Calculated properties

Ca3IrAl3Ge2 (space group P-62m, #189)
functional: r2SCAN meta-GGA
zz component of the Ca electric-field-gradient tensor in its principal axis system: -0.45 ×10²¹ V/m²
absolute value of the nuclear quadrupole coupling constant of calcium: 0.444 MHz
highest Ca NQR frequency: 0.095 MHz
zz component of the Al electric-field-gradient tensor in its principal axis system: -2.12 ×10²¹ V/m²
EFG asymmetry (Al): 0.55

amorphous InGaZnO4, Ta on In's site, mean over sites
functional: HSE06 hybrid DFT
remark: this method failed its lab check; a learned potential made the glass; only 1 of 6 sites gave a value
E(2+/1+) - E_VBM: 2.84 eV
E_CBM - E(2+/1+): -0.33 eV
E(1+/0) - E_VBM: 2.60 eV

CuCo(PO4)2 (space group P21/m, #11)
functional: r2SCAN meta-GGA
computed Eg: 0.15 eV

DyZnPO (space group R-3m, #166), T = 600 K
functional: r2SCAN meta-GGA
median mean free path of heat-carrying phonons: 26 nm
median speed of heat-carrying phonons: 2.6 km/s
median phonon lifetime (heat-carrying modes): 9.9 ps

CrCo3 (space group Pm-3m)
functional: vdW-DF2
volume: 11.2 Å³ per atom

Ba4MnP4 (space group P42/nmc, #137)
functional: HSE06 hybrid DFT
computed Eg (one spin channel): 1.49 eV

K2Pb2Ge2O7 (space group P-3)
functional: r2SCAN meta-GGA
Fröhlich coupling constant α for electrons: 3.20
electron polaron stabilization energy: 117 meV
electron polaron effective mass: 1.2 m₀
Fröhlich electron-phonon coupling parameter for holes: 8.21
effective longitudinal optical phonon frequency: 35 meV

SrCa2CoF8 (space group P2/m, #10)
functional: HSE06 hybrid DFT
high-frequency dielectric constant: 2.22
real part of the refractive index: 1.49
birefringence: 0.008
sub-bandgap reflectance: 0.039
electronic part of the polarisability (αel): 11.0 Å³ per formula unit

Hf2As (space group Pnma)
functional: r2SCAN meta-GGA
number of 5d electrons per hafnium atom in filled states: 3.2
centroid of the occupied Hf 5d PDOS (EF = 0): -2.03 eV
number of 4s electrons per arsenic atom in filled states: 1.4
centroid of the occupied As 4s PDOS (EF = 0): -12.05 eV
number of 4p electrons per arsenic atom in filled states: 3.6
centroid of the occupied As 4p PDOS (EF = 0): -4.24 eV

Mg2HgO3 (space group P-6m2, #187)
functional: MACE-MPA-0 (machine-learned potential)
volume: 13.9 Å³ per atom

NaScRuH6 (space group F-43m)
functional: r2SCAN+SOC
CBM effective mass: 0.84 m₀

Ti2Tc5Ge2 (space group P3m1, #156)
functional: DFT (PBEsol)
magnetization M: 0.00 Bohr magnetons per atom